At the HSE06 level, V5Mo in P-3m1 (+1.2% biaxial strain in the (0001) plane) (remark: without LO-TO splitting) shows a top optical phonon of 293 cm⁻¹.
At the r2SCAN+rVV10 level, BiAuO3 in Pnma, no. 62 (remark: without LO-TO splitting) shows a top optical phonon of 619 cm⁻¹.
At the r2SCAN level, Y2O2(O2) in C2/m, no. 12 (remark: without LO-TO splitting) shows a top optical phonon of 897 cm⁻¹.
At the r2SCAN level, GeNb2O6 in C2/c (remark: has imaginary modes; without LO-TO splitting) shows a top optical phonon of 908 cm⁻¹.
At the r2SCAN level, tetragonal LaOCl in P4/nmm, no. 129 (remark: without LO-TO splitting) shows a top optical phonon of 464 cm⁻¹.
At the PBEsol level, PtPbBiO6 in P312, no. 149 (remark: without LO-TO splitting) shows a top optical phonon of 554 cm⁻¹.
At the r2SCAN+rVV10 level, PtGeF6 in C2/m, no. 12 (remark: without LO-TO splitting) shows a top optical phonon of 755 cm⁻¹.
According to PBEsol, rhombohedral perovskite LaGaO3 (at 15 GPa) (remark: without LO-TO splitting) has a top optical phonon of 789 cm⁻¹.